Crystal & Symmetry & Theory & Unit cell volume [Å³] & Number of formula units Z \\
\hline
Pd$_2$Zr$_3$Hf & P4mm, #99 & PET-OMAD-S (machine-learned potential) & 115.7 & 1 \\